Crystal  Space group  Case  Method  Remark  E_ads(H) from BEEF-vdW [eV]
AgZr₂Mg₂(001) surface  I4/mmm  -  BEEF-vdW, on RPBE's structures  -  -0.16
AuInTe2  I-42m  (001) surface  BEEF-vdW, on RPBE's structures  relaxed again to a c axis 10% longer than its try's  1.39